DFT results

- La4NiGa3 (Pmm2): PBEsol+DMFT at 600 K with a fixed double counting magnetic-ion character at the poorer band edge in DMFT, set to 0 if gapless or if a wide band determines the gap 0.00 %, electronic heat capacity coefficient by DMFT 22.4 mJ/(mol K²)
- CoGe2 (I4/mcm): PBEsol+DMFT at 600 K with a fixed double counting magnetic-ion character at the poorer band edge in DMFT, set to 0 if gapless or if a wide band determines the gap 0.00 %, electronic heat capacity coefficient by DMFT 4.08 mJ/(mol K²)
- Ni4 Sr3 Zn4 (No. 217): PBEsol+DMFT at 600 K with a fixed double counting magnetic-ion character at the poorer band edge in DMFT, set to 0 if gapless or if a wide band determines the gap 0.00 %, electronic heat capacity coefficient by DMFT 26.5 mJ/(mol K²)
- Gd2CoSn4 (Amm2): r²SCAN+DMFT at 600 K with a fixed double counting magnetic-ion character at the poorer band edge in DMFT, set to 0 if gapless or if a wide band determines the gap 0.00 %, electronic heat capacity coefficient by DMFT 9.73 mJ/(mol K²)
- Fe1 Ga1 Ge1 (No. 70): r²SCAN+DMFT at 600 K with a fixed double counting magnetic-ion character at the poorer band edge in DMFT, set to 0 if gapless or if a wide band determines the gap 0.00 %, electronic heat capacity coefficient by DMFT 27.6 mJ/(mol K²)
- Ba1 Co2 Ge2 (No. 139), double counting: fixed, bands: r2scan, kelvin: 600: r²SCAN+DMFT at 600 K with a fixed double counting magnetic-ion character at the poorer band edge in DMFT, set to 0 if gapless or if a wide band determines the gap 0.00 %, electronic heat capacity coefficient by DMFT 4.5 mJ/(mol K²)
- spinel tricobalt tetraselenide (Co3Se4) (No. 227): PBEsol+DMFT at 600 K with a fixed double counting magnetic-ion character at the poorer band edge in DMFT, set to 0 if gapless or if a wide band determines the gap 0.00 %, electronic heat capacity coefficient by DMFT 23.17 mJ/(mol K²)
- Co6 La12 Te1 (No. 204): PBEsol+DMFT at 600 K with a fixed double counting magnetic-ion character at the poorer band edge in DMFT, set to 0 if gapless or if a wide band determines the gap 0.00 %, electronic heat capacity coefficient by DMFT 77.5 mJ/(mol K²)
- Hf4Mn5NiSi2 (Amm2), double counting: fixed, bands: r2scan, kelvin: 600: r²SCAN+DMFT at 600 K with a fixed double counting magnetic-ion character at the poorer band edge in DMFT, set to 0 if gapless or if a wide band determines the gap 0.00 %, electronic heat capacity coefficient by DMFT 50 mJ/(mol K²)
- ZrCoSi (Pnma): PBEsol+DMFT at 600 K with a fixed double counting magnetic-ion character at the poorer band edge in DMFT, set to 0 if gapless or if a wide band determines the gap 0.00 %, electronic heat capacity coefficient by DMFT 6.87 mJ/(mol K²)
- TiSi2-type titanium digermanide (TiGe2): PBEsol+DMFT at 600 K with a fixed double counting magnetic-ion character at the poorer band edge in DMFT, set to 0 if gapless or if a wide band determines the gap 0.00 %, electronic heat capacity coefficient by DMFT 3 mJ/(mol K²)
- Ti3Fe3N (Fd-3m), double counting: fixed, bands: pbesol, kelvin: 600: PBEsol+DMFT at 600 K with a fixed double counting magnetic-ion character at the poorer band edge in DMFT, set to 0 if gapless or if a wide band determines the gap 0.00 %, electronic heat capacity coefficient by DMFT 31.5 mJ/(mol K²)
- Ti8C3N2 (R-3m), double counting: fixed, bands: r2scan, kelvin: 600: r²SCAN+DMFT at 600 K with a fixed double counting magnetic-ion character at the poorer band edge in DMFT, set to 0 if gapless or if a wide band determines the gap 0.00 %, electronic heat capacity coefficient by DMFT 16 mJ/(mol K²)
- Ni2 Rh1 Y6 (No. 71): PBEsol+DMFT at 600 K with a fixed double counting magnetic-ion character at the poorer band edge in DMFT, set to 0 if gapless or if a wide band determines the gap 0.00 %, electronic heat capacity coefficient by DMFT 20.16 mJ/(mol K²)
- Co1 Ge2 Zr1 (No. 129): r²SCAN+DMFT at 600 K with a fixed double counting magnetic-ion character at the poorer band edge in DMFT, set to 0 if gapless or if a wide band determines the gap 0.00 %, electronic heat capacity coefficient by DMFT 5.2 mJ/(mol K²)
- P1 Ti3 (No. 86): PBEsol+DMFT at 600 K with a fixed double counting magnetic-ion character at the poorer band edge in DMFT, set to 0 if gapless or if a wide band determines the gap 0.00 %, electronic heat capacity coefficient by DMFT 8.36 mJ/(mol K²)
- Ni5Pd2 (Ibam): PBEsol+DMFT at 600 K with a fixed double counting magnetic-ion character at the poorer band edge in DMFT, set to 0 if gapless or if a wide band determines the gap 0.00 %, electronic heat capacity coefficient by DMFT 177.8 mJ/(mol K²)
- C1 Ga1 Ti6 (No. 148): PBEsol+DMFT at 600 K with a fixed double counting magnetic-ion character at the poorer band edge in DMFT, set to 0 if gapless or if a wide band determines the gap 0.00 %, electronic heat capacity coefficient by DMFT 25.6 mJ/(mol K²)
- H1 N1 Ti2 (No. 156): PBEsol+DMFT at 600 K with a fixed double counting magnetic-ion character at the poorer band edge in DMFT, set to 0 if gapless or if a wide band determines the gap 0.00 %, electronic heat capacity coefficient by DMFT 3.00 mJ/(mol K²)
- C3 Nb2 Ti2 (No. 166), double counting: fixed, bands: r2scan, kelvin: 600: r²SCAN+DMFT at 600 K with a fixed double counting magnetic-ion character at the poorer band edge in DMFT, set to 0 if gapless or if a wide band determines the gap 0.00 %, electronic heat capacity coefficient by DMFT 3.71 mJ/(mol K²)
- Bi2 Ti4 V1 (No. 140): r²SCAN+DMFT at 600 K with a fixed double counting magnetic-ion character at the poorer band edge in DMFT, set to 0 if gapless or if a wide band determines the gap 0.00 %, electronic heat capacity coefficient by DMFT 15.19 mJ/(mol K²)
- In1 Ni2 Zr2 (No. 127): PBEsol+DMFT at 600 K with a fixed double counting magnetic-ion character at the poorer band edge in DMFT, set to 0 if gapless or if a wide band determines the gap 0.00 %, electronic heat capacity coefficient by DMFT 7.85 mJ/(mol K²)
- VTeS (C2/m): r²SCAN+DMFT at 600 K with a fixed double counting magnetic-ion character at the poorer band edge in DMFT, set to 0 if gapless or if a wide band determines the gap 0.00 %, electronic heat capacity coefficient by DMFT 12.36 mJ/(mol K²)
- Al4 Fe3 Li1 (No. 139), double counting: fixed, bands: r2scan, kelvin: 600: r²SCAN+DMFT at 600 K with a fixed double counting magnetic-ion character at the poorer band edge in DMFT, set to 0 if gapless or if a wide band determines the gap 0.00 %, electronic heat capacity coefficient by DMFT 13.6 mJ/(mol K²)
- La1 Mg3 Ni1 (No. 11): r²SCAN+DMFT at 600 K with a fixed double counting magnetic-ion character at the poorer band edge in DMFT, set to 0 if gapless or if a wide band determines the gap 0.00 %, electronic heat capacity coefficient by DMFT 6.10 mJ/(mol K²)
- Ge1 Si7 Ti4 (No. 24): PBEsol+DMFT at 600 K with a fixed double counting magnetic-ion character at the poorer band edge in DMFT, set to 0 if gapless or if a wide band determines the gap 0.00 %, electronic heat capacity coefficient by DMFT 13.0 mJ/(mol K²)
- Bi1 Ir1 O4 (No. 14): r²SCAN+DMFT at 600 K magnetic-ion character at the poorer band edge in DMFT, set to 0 if gapless or if a wide band determines the gap 0.00 %, electronic heat capacity coefficient by DMFT 13.32 mJ/(mol K²)
- Ge3 Ni2 Sc1 (No. 139): r²SCAN+DMFT at 600 K with a fixed double counting magnetic-ion character at the poorer band edge in DMFT, set to 0 if gapless or if a wide band determines the gap 0.00 %, electronic heat capacity coefficient by DMFT 6.84 mJ/(mol K²)
- Al1 Sn1 V4 (No. 65): r²SCAN+DMFT at 600 K with a fixed double counting magnetic-ion character at the poorer band edge in DMFT, set to 0 if gapless or if a wide band determines the gap 0.00 %, electronic heat capacity coefficient by DMFT 12.18 mJ/(mol K²)
- Be1 Ni2 Si1 (No. 4), double counting: fixed, bands: pbesol, kelvin: 600: PBEsol+DMFT at 600 K with a fixed double counting magnetic-ion character at the poorer band edge in DMFT, set to 0 if gapless or if a wide band determines the gap 0.00 %, electronic heat capacity coefficient by DMFT 3.2 mJ/(mol K²)
- In1 V6 Zn1 (No. 123), double counting: fixed, bands: pbesol, kelvin: 600: PBEsol+DMFT at 600 K with a fixed double counting magnetic-ion character at the poorer band edge in DMFT, set to 0 if gapless or if a wide band determines the gap 0.00 %, electronic heat capacity coefficient by DMFT 20.0 mJ/(mol K²)
- Sr3Ni2Cu4P6 (Immm): r²SCAN+DMFT at 600 K with a fixed double counting magnetic-ion character at the poorer band edge in DMFT, set to 0 if gapless or if a wide band determines the gap 0.00 %, electronic heat capacity coefficient by DMFT 14.0 mJ/(mol K²)